Computed values

When Tl₂Cd₃Sb₃ (C2/m, No. 12) is calculated with r²SCAN+rVV10, the elastic constant (C46) is 4.5 GPa.
We ran HSE06 on Mg₂CuBaS₄ (Cmcm, No. 63) and found that its calculated band gap is 0.0 eV.
When substitutional fluorine on the iodine site in ReI₃ (P2₁/m, No. 11) (2e (0.46, 0.25, 0.56), μi from equilibrium with the host's decomposition phases) is calculated with r²SCAN+rVV10 with HSE06 band edges, the formation energy with Fermi level in mid gap is 0.32 eV.
When TcReTl₂S₄ (P1, No. 1) (temperature: 300) is calculated with self-consistent phonons (a learned potential corrected by r²SCAN+rVV10, on DFT's structure as the potential relaxed it when warm), the lowest static frequency in the superlattice at 300 K by SCPH in a potential corrected to r2SCAN is -3 cm⁻¹, the static frequency of the softest mode that doubles the cell at 300 K by SCPH in a potential corrected to r2SCAN is -3 cm⁻¹, the static frequency of the lowest optical mode at Γ at 300 K by SCPH in a potential corrected to r2SCAN is 19 cm⁻¹, the static frequency of the lowest optical mode at Γ, if it's polar, at 300 K by SCPH in a potential corrected to r2SCAN is 19 cm⁻¹, the anharmonicity σ at 300 K by SCPH in a potential corrected to r2SCAN+rVV10 is 0.19 and the volume at 300 K by SCPH in a potential corrected to r2SCAN is 23.17 Å³ per atom.
We ran MACE-MPA-0 (machine-learned potential) on Cu₆AuGe (P6̄m2, No. 187) and found that its volume is 13 Å³/atom.
When NbNaSb₂O₆ (Pa3̄, No. 205) is calculated with r²SCAN+U, the density is 4.79 g/cm³ and the energy above competing phases is 48 meV/atom.
We ran vdW-DF-cx on SnTl₂F₂Cl₄ (C2/m, No. 12) and found that its calculated smallest direct gap is 3.213 eV.
We ran PBEsol on chalcopyrite ZnGeSb₂ and found that its formation energy is 0.0 eV/atom.